Cu$_{2}$ZrTe$_{2}$S [C2/m, No. 12], 300 K by r2SCAN → frequency below which heat is carried (50%) 30 cm-1, frequency below which heat is carried (90%) 66 cm-1
diamond cubic Si [Fd-3m], C on Si's site next to interstitial Cu by HSE06 (remark: C_Si–Cu_i(0) is lower with its parts further apart) → binding energy (positive if they attract) (between neutral defects) -0.04 eV
CaCuGe$_{2}$O$_{6}$ [P2$_{1}$/c, No. 14], 600 K by r2SCAN → frequency below which heat is carried (50%) 67 cm-1, frequency below which heat is carried (90%) 192 cm-1
LaScPt [P4/nmm] by r2SCAN → colour CIELAB (L*) 80, colour CIELAB (a*) -5, colour CIELAB (b*) 18, colour CIELAB (C*) 19
L11 NiCu [R-3m] by r2SCAN, with independent particles → film's extinction coefficient k at 248 nm 1.48, film's refractive index n at 248 nm 1.77
gallium telluride (Ga$_{3}$Te$_{2}$) [R$\bar{3}$m, No. 166] by r2SCAN+rVV10 → volume 28.6 Å³/atom
CaCu$_{2}$GeSi [I4mm, No. 107] by r2SCAN → unscreened plasma energy of free electrons 5.93 eV, least unscreened plasma energy over polarisations 5.50 eV, lowest plasmon 14.92 eV, sunlight absorbed by an opaque piece 43 %, daylight through a 10 nm film 44 %, width of hyperbolic range 0.00 eV
silver bismuth rhodium oxide (AgBi$_{2}$RhO$_{6}$) [R3, No. 146] by r2SCAN + spin-orbit coupling (remark: The undoped crystal's own electrons and holes change the coefficient by 10 μV/K or more up to 10¹⁹ per cm³ at 300 K, up to 10²⁰ at 600 K and up to 10²¹ at 900 K, and the second set's often at heavier doping and lower temperature too. Those values, of which some even have their sign reversed, hang on the gap, and on giving electrons and holes the same relaxation time. r2SCAN usually makes a gap too narrow. HSE06 gives these bands a gap of 0.86 eV) → undoped conductivity over relaxation time (300 K) 0.064 ×10¹⁸ per Ω m s, undoped conductivity over relaxation time (600 K) 1.6 ×10¹⁸ per Ω m s, undoped conductivity over relaxation time (900 K) 5.5 ×10¹⁸ per Ω m s